Simulation summary

Task: estimate the r2SCAN+rVV10, for the best-conducting or the mean polarisation result for antimony (Sb) in #229.
Answer: first plasmon energy Ep (best-conducting or mean polarisation) 16.00 eV

Task: estimate the DFT (r2SCAN) result for CaCuGe in Pnma.
Answer: ⟨V_Bader⟩(Ca) 13.4 Å^3, ⟨V_Bader⟩(Cu) 18.6 Å^3 and ⟨V_Bader⟩(Ge) 25.0 Å^3

Q: What does DFT (r2SCAN) give for tantalum hemicarbide (Ta₂C) in #58?
A: The ħω_ph at 50% of cumulative ρ(77 K) is 18 meV.

Task: estimate the hybrid DFT (HSE06) result for ordered Ba₁.₅Ca₀.₅SnO₃ in #164.
Answer: theoretical band-gap energy 2.56 eV

Q: What does DFT (r2SCAN) give for Sc2WRu5B2 in P4/mbm?
A: The n(Sc 3d) per atom summed over filled states is 1.8, the DOS-weighted average of E − EF over occupied Sc 3d states is -2.16 eV, the n(W 5d) per atom summed over filled states is 4.7, the DOS-weighted average of E − EF over occupied W 5d states is -3.31 eV, the n(Ru 4d) per atom summed over filled states is 7.3 and the DOS-weighted average of E − EF over occupied Ru 4d states is -2.61 eV.

Task: estimate the DFT (r2SCAN) result for the (100) surface of Ti10Al3Sb3 in Fmm2.
Answer: work function 3.72 eV

Task: estimate the r2SCAN+rVV10 result for Ag2 Al1 Sc1 Se4 in #31 (calculated at 300 K).
Answer: wavenumber below which vibrational modes carry 50% of the heat current 26 1/cm and wavenumber below which vibrational modes carry 90% of the heat current 195 1/cm

Task: estimate the DFT (r2SCAN) result for a (110)-oriented surface of potassium tetrafluorocuprate(II) (K₂CuF₄) in #64 (top layer F, then KF).
Answer: outward relaxation of surface F atoms relative to the slab center -0.20 Å

Q: What does DFT (PBEsol) give for KAuCdS2 in P2/c?
A: The atomic volume is 25.4 Å³ per atom.

Q: What does DFT (r2SCAN) give for Al5 Sc2 Zn1 in #55?
A: The bare intraband plasma frequency ħω_p is 5.05 eV, the unscreened plasma energy (minimum over polarisation directions) is 4.97 eV, the lowest plasmon frequency is 15.26 eV, the αs (opaque sample) is 41 %, the visible transmittance T_vis at a film thickness of 10 nm is 13 % and the hyperbolic bandwidth is 0.00 eV.

Q: What does r2SCAN with spin–orbit coupling give for V2Co3Pt4 in C2/m?
A: The V orbital magnetic moment (spin quantization axis along b) is -0.015 μB.

Task: estimate the hybrid DFT (HSE06) result for Al on Ga's site next to N on O's site in β-Ga2O3 in C2/m.
Answer: Eb for Al_Ga[0] + N_O[+1] → (Al_Ga-N_O)[+1] (energy released on pairing) -0.08 eV, Eb for Al_Ga[0] + N_O[0] → (Al_Ga-N_O)[0] (energy released on pairing) -0.11 eV and Eb for Al_Ga[0] + N_O[-1] → (Al_Ga-N_O)[-1] (energy released on pairing) -0.17 eV